First-principles data

| crystal | symmetry | theory | real part ε1 of the complex permittivity for 633 nm light | imaginary part of the dielectric function at 633 nm |
|---|---|---|---|---|
| AsSc3Te3 | P6_3/m, #176 | r2SCAN+rVV10 | 12 | 7.6 |
| A15 trichromium silicide | - | r²SCAN | 3.0 | 38 |
| Sc5Co4In | P4/mmm | r²SCAN | 7.5 | 15 |
| CuMg3Si2 | Pnma, #62 | r²SCAN | -4.7 | 24 |
| SbZr2 | P-62m, #189 | r²SCAN | -9.1 | 21 |
| Ag2LaSr | Fm-3m, #225 | r²SCAN | -0.24 | 11 |
| C40 TaSi2 | P6422 | r²SCAN | 20 | 15 |
| AuGe3La2 | Imm2, #44 | r²SCAN | 1.9 | 17 |
| In5IrY3 | P-62m, #189 | r²SCAN | 5.9 | 20 |
| CFe2RuSc | P4/mmm, #123 | r²SCAN | 5.0 | 23 |
| AgIr2Zn3 | Cmmm, #65 | r²SCAN | -0.93 | 23 |
| Ge3SiSr2 | Fmmm, #69 | r²SCAN | -4.2 | 12 |
| BiCSc2 | P6_3/mmc, #194 | r²SCAN | 3.7 | 14 |
| CuTc4Ti5 | P4/mmm, #123 | r²SCAN | 10 | 27 |
| SeTe5Y4 | C2/m, #12 | r2SCAN+rVV10 | 16 | 3.8 |
| Cu3Ga8La3 | Immm, #71 | r²SCAN | -1.1 | 30 |